## monoclinic Cd₂At₂IO₉(IO₃) (P2₁)
r2SCAN+rVV10 results
net moment: 0.00 μB per atom